With r2SCAN+rVV10, we obtain for Re6Cs4Se13 [C2/c] a unit cell volume of 2561 Å³ and a number of atoms in the cell of 92.
With r²SCAN, we obtain for V2HfNa3Se6 [C2/m] a unit cell volume (Z = 2) of 520.1 Å³ and a volume per atom of 21.67 Å³.